Calculations on La2W3O12 (lanthanum(III) tungstate) in P-421m with HSE06 (on a learned potential's structures, which DFT didn't relax again where its forces were small, with any size correction from that potential's own relaxations, and in HSE06's lattice) (remark: here with no correction for the supercell's size) yield a HSE06-calculated migration energy E_m of Cu_i along the easiest route of 0.69 eV.
Calculations on ZrCo (zirconium cobalt) in Pnma with r²SCAN yield a DOS at the Fermi level of 0.47 per eV per atom.
With r²SCAN+SOC, we obtain for hole carriers in struvite-type KMgAsO4·6H2O (remark: The holes are so heavy that they may hop rather than move in bands, which the calculation assumes) a peak thermoelectric power factor per relaxation time at 300 K of 4.2 ×10¹⁰ W/(m K² s), a peak thermoelectric power factor per relaxation time at 600 K of 4.6 ×10¹⁰ W/(m K² s) and a peak thermoelectric power factor per relaxation time at 900 K of 4.2 ×10¹⁰ W/(m K² s).
With r²SCAN, we obtain for RuRh4 in R-3m a mass density of 12.45 g/cm^3, a formation energy with respect to competing phases of 18 meV per atom, a cohesive energy of 5.60 eV/atom and a density of states at the Fermi level of 1.16 per eV per atom.